Calculated properties

formula & space group & functional & remark & ΔE vs. I-42m order [meV/atom] \\
\hline
Cu2BiScSe4 & Amm2, #38 & ωB97X & doubtful: it includes the strain energy of another functional's geometry & -5.983 \\